Calculations on MnPd$_{3}$Zr$_{4}$ [P4/mmm] with r2SCAN meta-GGA yield a volume per atom of 18.6 Å³ per atom.